Sr$_{3}$La$_{2}$Ge$_{4}$ (P2$_{1}$/c, #14) by DFT-r2SCAN → cell volume per atom 30.0 Å3/atom
CaZn(CO$_{3}$)$_{2}$ (R-3, #148), antisite Zn on the Ca sublattice, in the growth environment that most promotes this defect by r²SCAN with HSE06 band edges (remark: further charges may be stable) → defect formation enthalpy with the Fermi energy at midgap 0.43 eV
FeAsP (Pmn21) by DFT-r2SCAN → Fe root mean square displacement (1D RMSD) at 0 K 0.034 angstrom, As root mean square displacement (1D RMSD) at 0 K 0.034 angstrom, P root mean square displacement (1D RMSD) at 0 K 0.042 angstrom
Nd$_{2}$SnS$_{5}$ (Pbam, #55) by DFT-r2SCAN → splitting of the top two valence bands 0.15 eV
YWAs$_{3}$ (P2$_{1}$/m, #11), biaxially strained by -1.5% in the (001) plane, cell otherwise fixed by MVS → E$_{onset}$ (α = 10 μm⁻¹) 0.663 eV, reflectivity R(λ = 589 nm) 38.31 %, RI at 589 nm 2.701, extinction coefficient κ (λ = 589 nm) 1.954, RI at 193 nm 1.649, extinction coefficient κ (λ = 193 nm) 1.607
Y$_{4}$Ru$_{3}$Pt (Pmmm, #47) by DFT-r2SCAN → electron occupation of the 4d subshell per yttrium atom 2.0, barycentre of the filled part of the Y 4d band referenced to the Fermi energy -2.01 eV, electron occupation of the 4d subshell per ruthenium atom 7.5, barycentre of the filled part of the Ru 4d band referenced to the Fermi energy -1.46 eV, electron occupation of the 5d subshell per platinum atom 9.0, barycentre of the filled part of the Pt 5d band referenced to the Fermi energy -3.44 eV
HfTaCo$_{2}$ (Cmcm, #63) by DFT-r2SCAN → density of electronic states at ε$_{F}$ 0.56 per eV per atom
TaV$_{5}$Ir$_{2}$ (P-4m2, #115) by DFT-r2SCAN → absorptive part of the interband relative permittivity at 3 eV 18, absorptive part of the interband relative permittivity at 5 eV 11
Fe$_{58}$Co$_{32}$B$_{10}$ metallic glass by DFT-r2SCAN (remark: a learned potential made the glass) → density ρ 7.866 g/cm³, mean coordination number ⟨r⟩ 12.5, average bond distance 2.515 angstrom, formation energy per atom (E$_{form}$) 0.047 eV atom⁻¹
LiN$_{3}$O$_{4}$·2H$_{2}$O (C2/c, #15) by DFT-r2SCAN → r2SCAN band gap before spin-orbit correction 3.63 eV
NaBiTi$_{2}$O$_{6}$ (C2/c, #15) by DFT-PBEsol → E$_{f}$ -2.45 eV atom⁻¹
AgAlSTe (P1, #1), 58% unlike-species pairs, P1 ordering by DFT-r2SCAN → ΔE vs. I212121 order 4.951 meV/atom